{"compound": "K₂BaO₂", "space_group": "P3̄m1", "method": "r2SCAN", "magnetic moment [μB per formula unit]": 0.00}
{"compound": "VO", "space_group": "Pmmn", "method": "r2SCAN", "magnetic moment [μB per formula unit]": 0.00}
{"compound": "Ru₆CoCu", "space_group": "Pm3̄", "method": "GAM", "remark": "doubtful; another spin order may be lower", "total spin moment [μB per formula unit]": 4.31}
{"compound": "Ni₅Sn", "space_group": "C2/m", "method": "r2SCAN", "remark": "the magnetic order is undecided", "net magnetic moment [μB per formula unit]": 1.7}